Free holes in Y3LiSi2O8F2 (C2/c) was studied in HSE06 + SOC (remark: The holes are so heavy that they may hop rather than move in bands, which the calculation assumes), where its maximum PF/τ at 300 K equals 8.4 ×10¹⁰ W/(m K² s).

Within DFT (r2SCAN), the (101) facet of Zr4CN (Imma) (outermost layer 4 Zr, subsurface CN2 and, on the other side, outermost layer C, subsurface 4 Zr) is found to have a surface energy averaged over both terminations of 2.19 J/m2 and an average tensile surface stress (τ_11 + τ_22)/2 of 0.4 N/m.

Cu2Na2Se3 (C2/m) was studied in DFT (r2SCAN), where its ε_1 at 633 nm equals 1.3 and its imaginary part of the dielectric constant at a wavelength of 633 nm equals 2.7.

Within DFT (r2SCAN), Heusler AlZrCu2 (Fm-3m) is found to have an electron occupation of the 3d subshell per copper atom of 9.7, an occupied Cu 3d band center relative to the Fermi level of -3.89 eV, an electron occupation of the 4d subshell per zirconium atom of 3.4, an occupied Zr 4d band center relative to the Fermi level of -2.94 eV, an electron occupation of the 3p subshell per aluminum atom of 2.7 and an occupied Al 3p band center relative to the Fermi level of -3.43 eV.

Within DFT (r2SCAN), Zn9Ni4Zr11 (Cmmm) is found to have a μ_0M of 0.053 T and a spin polarization at the Fermi level of -5 %.

Fr2ZrTe3O12 (R-3m) was studied in r2SCAN shifted to the HSE06 gap, where its ordinary refractive index at 589 nm equals 1.92 and its refractive index at 589 nm for light polarized along c equals 1.97.

Within PBEsol+U, AlMnAgTe3 (Cm) (remark: not the ground state) is found to have a magnetization M of 0.83 Bohr magnetons per atom.

C18H12N2O4 (P-1) was studied in r2SCAN+rVV10, where its elastic stiffness constant C45 equals -0.3 GPa, its elastic stiffness constant C46 equals 0.8 GPa and its elastic stiffness constant C56 equals 1.5 GPa.

WNb2Ta2Ti4 (P-1) was studied in DFT (r2SCAN), where its average volume per atom equals 17.3 A^3/atom.

The (100) facet of Sm3RbF10 (Fm-3m) (outermost layer Sm, subsurface half a layer of Rb and 4 F) was studied in DFT (r2SCAN) (remark: 4f levels left out), where its calculated energy gap at the surface equals 7.02 eV.

Within DFT (r2SCAN), Ru2Ho3Ge3 (Cmcm) is found to have an electron occupation of the 5d subshell per holmium atom of 2.1, an occupied Ho 5d band center relative to the Fermi level of -2.32 eV, an electron occupation of the 4d subshell per ruthenium atom of 7.4, an occupied Ru 4d band center relative to the Fermi level of -2.20 eV, an electron occupation of the 4s subshell per germanium atom of 1.3 and an occupied Ge 4s band center relative to the Fermi level of -8.97 eV.

Within DFT (r2SCAN), Ca3Si2O6(OH)2·2H2O (Cc) is found to have a K/G of 2.16, a P-wave velocity V_P of 6.79 km/s, a transverse speed of sound of 3.63 km/s, a v_m of 4.06 km/s, a Debye characteristic temperature of 558 K and an amorphous limit of the lattice thermal conductivity of 1.7 W/(m·K).

TaCu3Te2S2 (Cmm2) was studied in DFT (r2SCAN), where its effective mass of holes in the a direction equals 0.39 m0, its hole effective mass along the b axis equals 0.76 m0 and its hole mass parallel to the c-axis equals 0.77 m0.

LaLiTe2 (R-3m) was studied in DFT (PBEsol), where its lowest zone-center optical phonon frequency (negative if imaginary) equals 90.24 1/cm.

Within DFT (r2SCAN), CaNiCuGa (R3m) is found to have an electron occupation of the 4p subshell per gallium atom of 3.0 and an occupied Ga 4p band center relative to the Fermi level of -2.80 eV.

Within r2SCAN+rVV10, AuAgBaGeS4 (C2) is found to have an electron occupation of the 4s subshell per germanium atom of 1.2, a Ge 4s-band center vs. VBM (occupied states) of -11.37 eV, an electron occupation of the 4p subshell per germanium atom of 2.2, an electron occupation of the 3p subshell per sulfur atom of 4.8 and a S 3p-band center vs. VBM (occupied states) of -3.85 eV.

Within DFT (r2SCAN), Cu2Gd4O (I4/mmm) is found to have an electron occupation of the 5d subshell per gadolinium atom of 2.1, an occupied Gd 5d band center relative to the Fermi level of -1.67 eV, an electron occupation of the 4f subshell per gadolinium atom of 7.0, an occupied Gd 4f band center relative to the Fermi level of -5.44 eV, an electron occupation of the 3d subshell per copper atom of 9.6 and an occupied Cu 3d band center relative to the Fermi level of -3.13 eV.

Within RS-DDH, Cs2GeCl4Br2 (I4/mmm) is found to have a calculated minimum vertical band gap of 4.471 eV.

SnHg2CdTe4 (I-4) was studied in r2SCAN+D3(BJ)-ATM, where its average volume per atom equals 37.6 A^3/atom.

Within hybrid DFT (HSE06), the (100) facet of SrCl2·2H2O (C2/c) (outermost layer H, subsurface Cl, from the bulk band edges) is found to have a surface electron affinity χ of 0.74 eV.

Within r2SCAN+rVV10, P63/mmc V2AlC(10-10) on F-43m NbFeSb(110) is found to have a closest atomic contact across the interface of 2.37 Å and an interfacial dipole of 0.26 eV.

Within DFT (r2SCAN), ZnTaHf (Fmmm) is found to have a resistivity ρ at 300 K of 51.4 micro-ohm cm.

Within r2SCAN+rVV10 with HSE06 band edges, a hexagonal Tb(0001) contact to triclinic In4Sn3O12(01-1) (remark: this method failed a lab check: a barrier's change between two metals on one substrate; 4f levels left out) is found to have a φ_Bn of -0.42 eV and a φ_Bp of 3.20 eV.

Within r2SCAN+rVV10, Tc3Th8Te4S (R-3m) is found to have an average volume per atom of 29.0 A^3/atom.